First-principles data

trigonal ordered Mg₀.₁₂₅Zn₀.₈₇₅O (P3m1, No. 156) by r²SCAN -> ion-clamped dielectric constant 4.04
triclinic CdNaSe (P1̄, No. 2) by r2SCAN+rVV10 -> electric field gradient (EFG) Vzz at sodium nuclei -0.54 ×10²¹ V/m², η of the EFG at Na 0.80, magnitude of the Na quadrupole coupling constant 1.36 MHz, highest Na NQR frequency 0.747 MHz, electric field gradient (EFG) Vzz at cadmium nuclei -13.1 ×10²¹ V/m², η of the EFG at Cd 0.13
a-Y₀.₇₆Zr₀.₁₇Si₀.₀₇O₁.₆₂ by r2SCAN+rVV10 (remark: a learned potential made the glass) -> mass per unit volume 5.10 g cm⁻³
trigonal SnInTe₃ (P3̄1m, No. 162) by r2SCAN+rVV10 -> B 21.7 GPa
tetragonal BiLiF₄ (I4₁/a, No. 88), (112) slab, F-terminated, with 2 F beneath, from the bulk band edges by r²SCAN -> CBM depth below vacuum 2.5 eV
triclinic W₅V₄Nb₂ (P1̄, No. 2) by r²SCAN -> color coordinate L* 80, a* 0.00, b* value 2, CIELAB chroma C* 2
cubic Cu(110) on top of cubic LuN(100), lattice match 2 by r2SCAN+rVV10 with HSE06 band edges (remark: this method failed a lab check: a barrier's change between two metals on one substrate) -> Schottky barrier height for electrons -0.0474 eV, Schottky barrier height for holes 1.11 eV
Os4Ni5 (I4/mmm) by PET-OMat-S (machine-learned potential) -> elastic stiffness coefficient c44 163.1 GPa, Poisson's ratio (Voigt–Reuss–Hill average) 0.302, longitudinal sound speed in the polycrystalline material 5.235 km s⁻¹, transverse wave speed cT in a polycrystalline solid 2.787 km s⁻¹, Debye temperature from elastic constants 399.3 K
orthorhombic La₅CO₄ (Immm, No. 71) by r²SCAN -> wavelength of the reflectance dip 400 nm, dip reflectivity R_dip 15 %
L12 trinickel silicide by MACE-MPA-0 (machine-learned potential) -> VRH shear modulus G 96.78 GPa, aggregate Young's modulus Y (VRH) 251.7 GPa, elastic stiffness coefficient c11 292.1 GPa, elastic stiffness coefficient c12 169.2 GPa, elastic stiffness coefficient c44 131.2 GPa, Poisson's ratio (Voigt–Reuss–Hill average) 0.300; vs expt.: Young's modulus 139.3 GPa
Sr2FeAl3O8 (P21) by r2SCAN+U and HSE06 -> maximum squared thickness-shear coupling factor 4.7 %, largest effective e31 of a substrate-clamped film 0.46 C/m2, highest figure of merit for piezoelectric energy harvesting 2.4 GPa
tetragonal NiNb₂ (I4/mcm, No. 140) by HSE06 -> bulk modulus B 209 GPa
In3AsP2 (Cc) by HSE06 + SOC -> Seebeck coefficient α at 600 K without doping -626 μV/K, Seebeck coefficient α at 900 K without doping -393 μV/K
orthorhombic Co₅Ca₂Si₄ (Fmmm, No. 69) by r²SCAN -> bulk modulus B 119 GPa
orthorhombic ordered AgTe₀.₅S₀.₅ (Cmc2₁, No. 36) by HSE06 -> calculated band gap Eg 0.0 eV
cubic MgO(100)/cubic BaO(100) junction by r2SCAN+rVV10 -> work of separation (WoS) 0.470 J/m^2, shortest film–substrate distance 2.13 Å, interface dipole Δ 1.06 eV
cubic TiOs₂Si (Fm3̄m, No. 225) by r²SCAN -> V/N 14 Å3/atom
NaSrAlH2F4 (P3) by r2SCAN+rVV10 -> modulus of rigidity (G) 21 GPa, elastic modulus (E) 53 GPa
Ca3NbFe2S9 (P-3m1) by HSE06 -> calculated band gap Eg 0.0 eV
monoclinic Ba₂Sb₂Te₅ (P2₁/c, No. 14), no spin by HSEsol -> calculated lowest direct bandgap 1.23 eV, theoretical density 6.05 g cm⁻³
tetragonal MnSrPF (P4/nmm, No. 129), at 300 K by r²SCAN -> κL 8.4 W/m·K, isotope-pure lattice thermal conductivity (LTC) 8.4 W/m·K, lattice thermal conductivity κL for 100 nm grains 5.4 W/m·K, thermal diffusivity due to phonons 4.1 mm²/s, constant-volume volumetric heat capacity ρc_v 2.07 MJ/(m³ K), specific-heat-weighted anharmonic phonon linewidth in percent of frequency 1.1
tetragonal AgNaF₄ (I4/mcm, No. 140) by r2SCAN shifted to the HSE06 gap -> energy at which direct absorption first reaches 1 per micrometre 3.80 eV, calculated absorption threshold measured from the band-gap energy 0.34 eV, energy at which direct absorption first reaches 10 per micrometre 4.73 eV, direct optical absorption coefficient α at λ = 589 nm 0.00 per μm, ideal solar cell efficiency for a 0.5 μm thick absorber with direct absorption only 0.4 %
monoclinic Al₉Rh₂ (P2₁/c, No. 14), (001) slab, Rh-terminated, with 2 Al beneath by r²SCAN -> vacuum work function 4.3 eV
orthorhombic Er₂TeS₂ (Immm, No. 71), (011) slab by r2SCAN+rVV10 (remark: 4f levels left out) -> surface ionization potential (IP) 5.9 eV
Na3Cr3TiSe8 (R-3m) by r²SCAN -> VB effective density of states at 300 K 4.5e+19 cm^-3, separation of the two highest valence bands in the VBM spin channel 0.00 eV, energy separation between the spin-up and spin-down valence-band maxima 0.07 eV
tetragonal SnF₄ (stannic fluoride) (I4/mmm, No. 139) by r2SCAN+rVV10 -> avg. Bader vol. (Sn) 9.3 Å^3, avg. Bader vol. (F) 13.5 Å^3
hexagonal PtRhTi (P6₃/mmc, No. 194) by PBEsol -> density of states within about 0.2 eV of the Fermi energy 0.720 states/eV per atom, VRH shear modulus G 71.94 GPa, aggregate Young's modulus Y (VRH) 196.2 GPa, elastic stiffness coefficient c11 383.1 GPa, elastic stiffness coefficient c12 202.2 GPa, elastic stiffness coefficient c13 147.3 GPa
cubic ordered Mg₀.₂₅Hg₀.₇₅Te (P4̄3m, No. 215), n-type carriers by HSE06 + SOC -> thermoelectric power at 300 K and a carrier density of 1e+18 cm⁻³ -136 μV/K, thermoelectric power at 300 K and a carrier density of 1e+19 cm⁻³ -45 μV/K
cubic VFe₂Si (Fm3̄m, No. 225) by r²SCAN -> vibrational Helmholtz free energy at 50 K 49 meV/atom, vibrational Helmholtz free energy at 100 K 48 meV/atom, vibrational Helmholtz free energy at 200 K 38 meV/atom, vibrational Helmholtz free energy at 298 K 20 meV/atom, vibrational Helmholtz free energy at 600 K -76 meV/atom, vibrational Helmholtz free energy at 1000 K -262 meV/atom
hexagonal AlZn₇ (P6̄m2, No. 187) by r²SCAN -> unscreened intraband plasma energy 7.98 eV, lowest unscreened intraband plasma energy over electric-field directions 6.84 eV, lowest volume plasmon energy Ep 12.91 eV, −Re(ε)/Im(ε) at a wavelength of 633 nm 0.56, solar absorptivity of the opaque material 22 %, visible transmittance T_vis at a film thickness of 10 nm 5 %
double perovskite ReSr₂LiO₆ (Fm3̄m, No. 225) by r²SCAN -> highest O NQR frequency 0.041 MHz
rhombohedral AlIrSi₆ (R3̄m, No. 166) by r²SCAN -> theoretical density 4.33 g cm⁻³, E_coh per atom 5.06 eV atom⁻¹, electronic DOS g(EF) 0.14 per eV per atom